Computed values

Calculations on MoLi4O5 [No. 9] (gap: HSE06, wavelength: 1550, thickness: 500) with r2SCAN+rVV10 with independent particles and HSE06's gap, at 1550 nm yield a n at 1550 nm (for ħω < direct Eg) of 2.17 and a birefringence Δn at 1550 nm for a photon energy below the direct gap of 0.146.